compound & functional & remark & result \\
\hline
amorphous 51TiO$_2$·49TeO$_2$ & r2SCAN+rVV10 & a learned potential made the glass & mean Z*_O -2.43 e; mean Z*_Te 4.42 e; mean Z*_Ti 5.33 e \\
a-Ge$_{25}$Sb$_9$Se$_{61}$Te$_5$ & r2SCAN+rVV10 & a learned potential made the glass & mean Z*_Ge 2.42 e; mean Z*_Sb 2.65 e; mean Z*_Se -1.35 e; mean Z*_Te -0.22 e \\